compound	space group	theory	maximum spin moment within an atomic sphere [Bohr magnetons]
Ti₅Ta₂Nb₂	P-1	r2SCAN	0.39